Simulation summary

r²SCAN gives La4ZnGaN (Cmcm) a ρλ product along the least favorable axis of 95.2 ×10⁻¹⁶ Ω m². r²SCAN gives La4AgSn8 (Pmm2) a ρλ product along the least favorable axis of 113 ×10⁻¹⁶ Ω m². r²SCAN gives La₂IrSn (No. 11) a ρλ product along the least favorable axis of 37.7 ×10⁻¹⁶ Ω m². r²SCAN predicts that Ta5Ni (C2/m) has a ρλ product along the least favorable axis of 16.5 ×10⁻¹⁶ Ω m². r²SCAN gives CaLaCo₂ (No. 38) a ρλ product along the least favorable axis of 70.9 ×10⁻¹⁶ Ω m². r²SCAN gives Sr₂Rh₁₂P₇ (No. 147) a ρλ product along the least favorable axis of 28.2 ×10⁻¹⁶ Ω m². r²SCAN gives SrPdZn₂Ge (No. 44) a ρλ product along the least favorable axis of 18.2 ×10⁻¹⁶ Ω m². r2SCAN+rVV10 gives Sb₄PTe₇ (No. 164) a ρλ product along the least favorable axis of 86.3 ×10⁻¹⁶ Ω m². r²SCAN predicts that Sr2Au4GaGe3 (P-4m2) has a ρλ product along the least favorable axis of 19.3 ×10⁻¹⁶ Ω m². r2SCAN+U predicts that CuNiF₅ (No. 2) has a ρλ product along the least favorable axis of 76.1 ×10⁻¹⁶ Ω m² and a spin polarization of the current of 100 %. r²SCAN gives ScZn₂Al (No. 123) a ρλ product along the least favorable axis of 9.82 ×10⁻¹⁶ Ω m². r²SCAN gives Zr₃Au₂Ga₄ (No. 12) a ρλ product along the least favorable axis of 23.4 ×10⁻¹⁶ Ω m².